NbFr2SeBr5 (I4mm, No. 107) by r2SCAN+D3(BJ)-ATM -> effective mass of electrons 1.60 m0
SnAl2Te (I-42d, No. 122) by r2SCAN+rVV10 -> effective mass of electrons 0.42 m0